{"compound": "Y2Rh5Sb3", "space_group": "Cmc21", "method": "r2SCAN", "electron occupation of the 4d subshell per yttrium atom": 2.1, "occupied Y 4d band centre relative to E_F [eV]": -2.72, "electron occupation of the 4d subshell per rhodium atom": 8.5, "occupied Rh 4d band centre relative to E_F [eV]": -2.42, "electron occupation of the 5s subshell per antimony atom": 1.4, "occupied Sb 5s band centre relative to E_F [eV]": -10.57}
{"compound": "HfZnIn", "space_group": "P-6m2", "method": "r2SCAN", "electron occupation of the 5d subshell per hafnium atom": 3.4, "occupied Hf 5d band centre relative to E_F [eV]": -2.14, "electron occupation of the 3d subshell per zinc atom": 9.9, "occupied Zn 3d band centre relative to E_F [eV]": -7.75, "electron occupation of the 5s subshell per indium atom": 1.1, "occupied In 5s band centre relative to E_F [eV]": -6.92}